Fm-3m TbN(100)/P-43m Cu3NbS4(100) by r²SCAN+rVV10 → shortest film–substrate distance 1.86 Å
trigonal MnPd2O6 (space group P-31m, #162) by r²SCAN+rVV10 and HSE06 → strongest infrared line wavenumber 503 1/cm, IIR of the strongest band 4755 km/mol, total IR intensity 7210 km/mol, highest polar LO phonon frequency 660 1/cm
K3NaNi2Cl9 (space group P-3m1) by r²SCAN+U → magnetization M 0.2 μB per atom
Hf(SO4)2 (space group Pnma) by G0W0 from r²SCAN (with r²SCAN's spin-orbit coupling added) → calculated smallest direct gap from G0W0 with spin-orbit coupling 7.51 eV, calculated offset of the smallest direct gap above the band gap in G0W0 with SOC 0.00 eV
thortveitite-type In2Si2O7 by r2SCAN → formation energy from the elements -2.5 eV atom⁻¹
HgZn2Sb3 (space group P21/c) by HSE06 → calculated smallest direct band-gap energy Eg,dir 0.27 eV
monoclinic InGaAl2N3P (space group Pm, #6) by PET-MAD-S 1.6 (machine-learned potential) → formation energy from the elements -0.6 eV atom⁻¹
trigonal RbK2Gd(AsO4)2 (space group P-3m1, #164) by r2SCAN → gadolinium 4f occupation number per atom 7.1, occupied Gd 4f band center relative to the valence band maximum -2.31 eV, arsenic 4s occupation number per atom 0.5, occupied As 4s band center relative to the valence band maximum -7.84 eV, arsenic 4p occupation number per atom 1.2, occupied As 4p band center relative to the valence band maximum -4.31 eV
F-43m GaSb(110) on a Pnma BaCu2Se2(001) substrate by r²SCAN+rVV10 with HSE06 band edges → hole barrier from GaSb into BaCu2Se2 0.576 eV, electron barrier from BaCu2Se2 into GaSb -0.500 eV
C9H4MnN2O4 (space group P21/c) by r²SCAN+rVV10 → volume per atom 10 Å³/atom
tetragonal Sr3Ag2Fe2O5Se2 (space group I4/mmm, #139) by r2SCAN → distance between the nearest iron and oxygen atoms 1.86 Å, distance between the nearest strontium and oxygen atoms 2.54 Å, distance between the nearest silver and selenium atoms 2.77 Å
monoclinic NaBC6H3F5 (space group P21, #4) by r²SCAN+rVV10 → elastic constant C11 30.5 GPa, elastic constant C12 16.1 GPa, elastic constant C13 15.6 GPa, elastic constant C22 25.2 GPa, elastic constant C23 16.0 GPa, elastic constant C33 25.1 GPa
tetragonal BaCuGaGe2 (space group I-4m2, #119) by r2SCAN → barium 5d density of states at the Fermi energy per eV per barium atom 0.12, copper 3d density of states at the Fermi energy per eV per copper atom 0.075, gallium 4s density of states at the Fermi energy per eV per gallium atom 0.074, gallium 4p density of states at the Fermi energy per eV per gallium atom 0.076, germanium 4s density of states at the Fermi energy per eV per germanium atom 0.021, germanium 4p density of states at the Fermi energy per eV per germanium atom 0.21
monoclinic TaB2F8 (space group C2/m, #12) by LDA (remark: doubtful: a missing or small moment may come from starting with too little spin, or none) → electronic density of states near the Fermi level (within about 0.4 eV) 0.609 states/eV per atom
BiCuF5 (space group C2/c) by r²SCAN shifted to the HSE06 gap → photon energy hν at the 1 per micron onset of direct absorption 4.58 eV, calculated absorption threshold measured from the band-gap energy 0.07 eV, photon energy hν at the 10 per micron onset of direct absorption 5.21 eV, linear absorption coefficient (direct transitions, 589 nm) 0.00 per μm, ideal solar cell efficiency for a 0.5 μm thick absorber with direct absorption only 0.0 %
a-Ge0.08Te0.78Se0.14 by r²SCAN+rVV10 (remark: a learned potential made the glass) → mass density (ρ) 5.51 g/cm^3
monoclinic HfZrS2Te2 (space group Cm, #8), atomically thin sheet, 1L by r²SCAN+D3(BJ)-ATM+SOC → energy of cleavage 0.3 J m-2
DyAlO3 perovskite by r2SCAN → rms deviation of oxygen atoms from their equilibrium positions along one axis at 0 K 5.1 pm, rms deviation of oxygen atoms from their equilibrium positions along one axis at 300 K 6.5 pm, rms deviation of aluminum atoms from their equilibrium positions along one axis at 0 K 4.1 pm, rms deviation of aluminum atoms from their equilibrium positions along one axis at 300 K 5.5 pm, rms deviation of dysprosium atoms from their equilibrium positions along one axis at 0 K 3.0 pm, rms deviation of dysprosium atoms from their equilibrium positions along one axis at 300 K 6.0 pm
monoclinic Bi3Sb2 (space group Cm, #8) by r²SCAN+rVV10 → ρλ figure of merit along the worst transport axis 523 ×10⁻¹⁶ Ω m²
α-Ga4GeO8 (space group C2/m) by r2SCAN → elastic shear modulus 82 GPa, Young's modulus E 214 GPa
monoclinic ZnWO4, calculated at 300 K by r2SCAN → median speed of the phonons responsible for heat conduction along the hardest heat-flow direction 1.7 km s⁻¹, median τph (heat carriers, lowest-κ direction) 5.5 ps
BaPdZn2Ga (space group Imm2) by r2SCAN → elastic constant C11 91.9 GPa, elastic constant C12 33.5 GPa, elastic constant C13 44.0 GPa, elastic constant C22 98.4 GPa, elastic constant C23 40.6 GPa, elastic constant C33 53.9 GPa
Im-3m Fe(100) on I4/mmm OsAl2(001) by r²SCAN+rVV10 with HSE06 band edges (remark: this method failed a lab check: a barrier's change between two metals on one substrate) → n-SBH 0.39 eV, p-SBH 0.65 eV
triclinic CsNpSn2Br8 (space group P-1, #2) by r²SCAN+rVV10 shifted to the HSE06 gap → photon energy hν at the 1 per micron onset of direct absorption 3.12 eV, calculated absorption threshold measured from the band-gap energy 0.15 eV, photon energy hν at the 10 per micron onset of direct absorption 4.60 eV, linear absorption coefficient (direct transitions, 589 nm) 0.00 per μm, ideal solar cell efficiency for a 0.5 μm thick absorber with direct absorption only 3.3 %
YCr2SiC (space group Cmcm), (112) surface, ending in Cr over Si by r2SCAN → surface energy per unit area 1.7 J m-2
orthorhombic Mg3RhGa2 (space group Immm, #71) by r2SCAN → plasma frequency ωp 5.63 eV, r.m.s. Fermi speed 7.02 ×10⁵ m/s, resistivity–mean free path product (ρλ) 12.0 ×10⁻¹⁶ Ω m², ωp,min 4.94 eV, largest intraband plasma frequency 6.23 eV, ρ0λ along the best axis 10.0 ×10⁻¹⁶ Ω m²
K2Se3 (space group Cmc21) by HSE06 → calculated band-gap energy 1.5 eV
monoclinic IrRh5Co8 (space group C2, #5) by r2SCAN → magnetization M 1.5 μB per atom
TiPt2S3Se3 (space group P3m1) by optB88-vdW → volume per atom 21 Å³/atom
TlHF2 (space group R-3m), -1% uniaxial strain along [0001] by DD-r²SCANH → calculated lowest direct bandgap 7.654 eV
CaAuAs (space group P63/mmc), at 300 K by r2SCAN → cutoff frequency for 50% of the phonon heat transport in 100 nm grains 48 1/cm, cutoff frequency for 90% of the phonon heat transport in 100 nm grains 159 1/cm
orthorhombic Sr2ZnTiS5 (space group Cmc21, #36) by r2SCAN → energy offset between the first and second valence bands 0.00 eV